Computed values

LiSr2TaN3F (Pbca) by r2SCAN+SOC → valence-band spin splitting 0.00 meV, valence-band spin-splitting constant 0.00 eV Å, spin splitting of the conduction band 0.00 meV, conduction-band spin-splitting constant α 0.00 eV Å